First-principles data

formula & space group & theory & result \\
\hline
O10P2TaV & P4mm & N12 & cell volume (Z = 1) 162.7 Å³ \\
AgF2Ni & R-3m & r2SCAN+U+rVV10 & cell volume (hexagonal axes) 180.5 Å³; number of formula units Z 3 \\
Ba3As2 & P-3m1 & PBE & cell volume (5 atoms) 192.5 Å³ \\
NaNd3Pt8 & R3m & r2SCAN & cell volume (hexagonal axes, 36 atoms) 685.4 Å³; volume per atom 19.04 Å³ \\